r2SCAN predicts that Co2Ni9Zn in P4/mmm has a magnetic moment of 0.8 μB per atom. MS-B86bl gives RuCu in Pm3̄m a density of states N(E) averaged over approximately EF ± 0.2 eV of 1.218 states/eV per atom and an average Fermi velocity of 3.817 10⁵ m/s. r2SCAN+rVV10 predicts that C₁₅H₂₆Br₂N₂Zn in P1 has an electron effective mass for density of states calculations of 2.2 m₀, a conduction-band effective DOS at 300 K of 8.1e+19 cm^-3, an energy separation between the two lowest conduction bands of 0.76 eV, an effective mass (holes) of 4.7 m₀, a hole DOS mass mdh of 5.5 m₀ and an effective DOS Nv (T = 300 K) of 3.2e+20 cm^-3. r2SCAN predicts that CrN₂ in P6̄m2 has an rms atomic displacement of chromium per Cartesian direction at 298 K of 0.039 Å and an rms atomic displacement of nitrogen per Cartesian direction at 298 K of 0.051 Å. r2SCAN gives ScCr₄Al₈ in I4/mmm an electron occupation of the 3d subshell per scandium atom of 1.8, a Sc 3d-band center vs. EF (occupied states) of -1.87 eV, an electron occupation of the 3d subshell per chromium atom of 5.2, a Cr 3d-band center vs. EF (occupied states) of -2.47 eV, an electron occupation of the 3p subshell per aluminum atom of 2.3 and an Al 3p-band center vs. EF (occupied states) of -3.70 eV. r2SCAN gives Zr₆PdTe₂ in P6̄2m a Zr 4d partial density of states at the Fermi level per eV per Zr atom of 0.64, a Pd 4d partial density of states at the Fermi level per eV per Pd atom of 0.17, a Te 5s partial density of states at the Fermi level per eV per Te atom of 0.007 and a Te 5p partial density of states at the Fermi level per eV per Te atom of 0.044. r2SCAN gives V2RuPt in C2/m a Drude plasma energy ħΩ_p of 2.27 eV, an rms electron group velocity at EF of 2.62 ×10⁵ m/s, a ρ·λ of 28.6 ×10⁻¹⁶ Ω m², a minimum plasma frequency of 2.01 eV, a maximum Drude plasma frequency of 2.57 eV and a ρ0λ along the best axis of 21.9 ×10⁻¹⁶ Ω m². r2SCAN gives BaLa₂Mn₆Si₆ in I4/mmm a bulk modulus B0 of 64 GPa. rev-vdW-DF2 predicts that ScHBrI in P3m1 has a mean atomic volume of 21 Å³ per atom. r2SCAN predicts that YZrF₇ in P2₁ has a b-axis hole mass mh,b of 7.0 m₀. r2SCAN+rVV10 gives Cmcm LaRh(001) with a Fm3̄m PaN(110) overlayer an ideal work of separation (W_sep) of 2.82 J m⁻², a shortest interfacial contact distance of 2.38 Å and a V_CPD of -0.255 eV. r2SCAN+rVV10 gives P in C2/m an electron effective mass of 0.62 m₀. In the lab, P (black phosphorus, Cmce) shows an electron mass of 0.103 m_e (single crystal, cyclotron mass, field perpendicular to bc plane, 1.3-3.2 meV, cyclotron resonance). r2SCAN+rVV10 gives the K₃Cu₃P₂ (0001) surface in R3̄m (remark: may be polar) a surface energy σ of 0.6 J m⁻². SCAN predicts that As₂O₂Se in I4/mmm has a density of states N(E) averaged over approximately EF ± 0.2 eV of 0.037 states/eV per atom. r2SCAN predicts that Zn₅Al in Amm2 has a Zn–Zn nearest-neighbor distance of 2.58 Å and a nearest-neighbour Zn–Al distance of 2.63 Å. r2SCAN predicts that La₂Zr₃Ge₄ in P2₁/c has an electron occupation of the 5d subshell per lanthanum atom of 2.3, a La 5d-band center vs. EF (occupied states) of -2.14 eV, an electron occupation of the 4f subshell per lanthanum atom of 0.2, a La 4f-band center vs. EF (occupied states) of -1.52 eV, an electron occupation of the 4d subshell per zirconium atom of 3.0 and a Zr 4d-band center vs. EF (occupied states) of -1.68 eV. r2SCAN+rVV10 gives Cu₂InGaTe₄ in I4̄2m (at 300 K) a frequency at which the normalised accumulated lattice thermal conductivity reaches 50% of 32 cm-1 and a frequency at which the normalised accumulated lattice thermal conductivity reaches 90% of 73 cm-1. r2SCAN gives BaV₆Se₈ in R3̄ a nearest-neighbour V–Se distance of 2.44 Å and a nearest-neighbour Ba–Se distance of 3.09 Å. r2SCAN+rVV10 gives Fm3̄m ScS(100) with a P6̄2m Pd₂Si(112̄1) overlayer an ideal work of separation (W_sep) of 1.62 J m⁻², a shortest interfacial contact distance of 2.61 Å and a V_CPD of 2.29 eV. r2SCAN+rVV10 gives K₆SnI₈ in Fm3̄m a pressure coefficient of the band gap dE_g/dP of -53.1 meV/GPa, a calculated band-gap deformation potential dE_g/d ln V of 0.63 eV, a calculated direct band gap deformation potential ∂Eg,dir/∂ln V of 0.25 eV and a bulk modulus B of 11.9 GPa. r2SCAN gives a random substitutional alloy of BaZr₀.₅Si₀.₅(PO₄)₂ in C2/m a mean nearest-neighbour Zr–O distance of 2.07 Å and a mean nearest-neighbour Si–O distance of 1.78 Å. HSE06 predicts that SnGe₂F₆ in C2/c has an optical dielectric constant of 2.99, a n of 1.73, a linear birefringence of 0.031, a reflectivity below the band gap of 0.072 and an optical polarizability of 13.7 Å³ per formula unit. r2SCAN predicts that LaCoZn2 in R3m has a nearest-neighbour Co–Zn distance of 2.48 Å, a Zn–Zn nearest-neighbor distance of 2.58 Å and a nearest-neighbour La–Co distance of 2.89 Å. MACE-MPA-0 (machine-learned potential) gives Ti₂NbCoSi₄ in Pmmm (remark: doubtful: it relaxed to a cell whose proportions differ from the given one's by over 8%) a mean atomic volume of 14 Å³ per atom. r2SCAN gives Pt3Bi4 in C2/m a N(EF) with SOC of 0.46 per eV per atom. r2SCAN gives CoN in P6₃mc a density of states N(E) averaged over approximately EF ± 0.2 eV of 0.627 states/eV per atom, an average Fermi velocity of 4.558 10⁵ m/s and an energy relative to zinc blende of 53.66 meV per atom. r2SCAN predicts that NaBa4Y2B8O18IBr2 in P42nm has a maximum longitudinal piezoelectric stress coefficient of 0.84 C/m², a d33,max of 10.2 pC/N, a largest g33 over all crystal orientations of 112.5 mV m/N, a max. piezoelectric shear coefficient d_shear of 13.8 pC/N, a hydrostatic piezoelectric coefficient dh of 2.8 pC/N and a maximum electromechanical coupling coefficient k_t² of 7.6 %. r2SCAN gives Y3Sc3IrTe2 in P-62m a density of electronic states at εF of 0.76 per eV per atom. LDA predicts that Re₂CoSn₃ in Cmmm (on the lattice of Mn2CoSn3) has a density of states N(E) averaged over approximately EF ± 0.2 eV of 0.836 states/eV per atom and a largest local spin magnetic moment μ_spin of 0.001 μ_B. r2SCAN gives TaFeSi in Pnma (no spin) a ρ of 11.14 g/cm³, a crystal binding energy relative to isolated atoms of 6.24 eV per atom and a total density of states (TDOS) at EF of 0.712 per eV per atom. r2SCAN predicts that MgHf₂ZrRh₄ in R3̄m has a density of electronic states at εF of 0.76 per eV per atom. r2SCAN+U gives Mn₂NbO₃(PO₄) in Cm (at 300 K) a frequency below which phonons contribute 50% of κL in 100 nm grains of 71 cm-1 and a frequency below which phonons contribute 90% of κL in 100 nm grains of 251 cm-1.